We ran DFT-r2SCAN on 3R-silver indium oxide and found that its specific heat capacity at room temperature is 0.326 J/g·K.